First-principles data

crystal; space group; method; remark; result
fluorite-type PtSn2; -; DFT (LDA); -; "cell volume V 263.0 Å³; number of formula units Z 4"
Bi2In2Te5; P-3m1; r²SCAN+rVV10; -; cell volume V (Z = 1) 294.2 Å³
Nb2PdAl; P4/mmm; DFT-r2SCAN; -; cell volume V (4 atoms) 65.24 Å³
CaScAlSiO6; P21/c; DFT-r2SCAN; -; "cell volume V 468.0 Å³; number of formula units Z 4; volume per atom 11.70 Å³"
Mo3Cd; Pm-3n; DFT (LDA); -; cell volume V (Z = 2) 124.3 Å³
BaYCuFeO5; P4mm; r²SCAN+U; -; "cell volume V (Z = 1) 115.8 Å³; volume per atom 12.87 Å³"
Sc2HfAu2; P-3m1; HSEsol; -; "cell volume V 107.4 Å³; number of atoms in the cell 5; volume per atom 21.48 Å³"
Hf6GaSb2; P-62m; HISS; -; "cell volume V (9 atoms) 189.0 Å³; volume per atom 21.00 Å³"
Ba2Ag5BiS6; C2/m; DFT-r2SCAN; -; "cell volume V 663.6 Å³; number of formula units Z 2"
PbAl2SnO6; P4/mmm; DFT-PBEsol; -; "cell volume V 103.9 Å³; number of atoms in the cell 10"
V2CAs MAX phase; -; DFT-r2SCAN; -; "cell volume V (Z = 2) 94.24 Å³; volume per atom 11.78 Å³"
Rb2Ni9In2Sn5; P-3m1; r²SCAN+rVV10; -; "cell volume V 345.6 Å³; number of formula units Z 1"
Nb4TcSi3; I4/mcm; DFT-r2SCAN; -; "cell volume V (32 atoms) 495.4 Å³; volume per atom 15.48 Å³"
Sr4In2PN; Amm2; DFT-PBE; -; "cell volume V (Z = 2) 488.2 Å³; volume per atom 30.51 Å³"
CsVO3; Pbcm; PBE+U; it relaxed far from the starting structure; cell volume V (20 atoms) 459.2 Å³
BaCaPb; Pnma; r²SCAN+rVV10; -; "cell volume V 458.3 Å³; number of formula units Z 4"
SmCu3Fe4O12; Im-3; DFT-r2SCAN; -; "cell volume V (40 atoms) 389.6 Å³; volume per atom 9.740 Å³"
Ta5V7O24; Pm; r²SCAN+U; -; cell volume V (36 atoms) 391.7 Å³
Na2BiNbO6; R3; MACE-MPA-0 (machine-learned potential); -; cell volume V (hexagonal axes, Z = 3) 392.7 Å³
Cu2NiSiO5; C2/m; r²SCAN+U; -; cell volume V (Z = 4) 416.5 Å³
Cu2Se; P43212; DFT-r2SCAN; -; "cell volume V 196.1 Å³; number of formula units Z 4"
Al2Te3; Imm2; PET-OMAD-S (machine-learned potential); -; cell volume V (10 atoms) 309.7 Å³
double perovskite Ba2ScNbO6; Fm-3m; CHGNet 0.3.0 (machine-learned potential); -; "cell volume V (40 atoms) 579.0 Å³; volume per atom 14.47 Å³"
tetragonal CsPb2Br5; -; AM05; -; "cell volume V 1145 Å³; number of atoms in the cell 32; volume per atom 35.79 Å³"
Sc3GaO4; P-1; DFT-r2SCAN; -; "cell volume V 1026 Å³; number of atoms in the cell 80; volume per atom 12.82 Å³"
Ga2Al2AsP3; Fmm2; DFT-PBEsol; -; "cell volume V 668.2 Å³; number of atoms in the cell 32"
Sr2CrOsO6; R-3; r²SCAN+U; -; cell volume V (hexagonal axes, 30 atoms) 357.3 Å³
chalcopyrite CuAlS2; I-42d; DFT (LDA); -; "cell volume V 280.8 Å³; number of formula units Z 4; volume per atom 17.55 Å³"
Hf3Co2Ni2Si5; Pmm2; DFT-PBEsol; -; "cell volume V (12 atoms) 180.2 Å³; volume per atom 15.02 Å³"
Ga3InAlN5; Cm; DFT-r2SCAN; -; "cell volume V 198.0 Å³; number of formula units Z 2"
Ba2Pd6As5; I4/mmm; DFT-r2SCAN; -; "cell volume V (26 atoms) 550.2 Å³; volume per atom 21.16 Å³"
CsScO2; R-3m; PBEsol+U; -; "cell volume V (hexagonal axes) 188.2 Å³; number of formula units Z 3"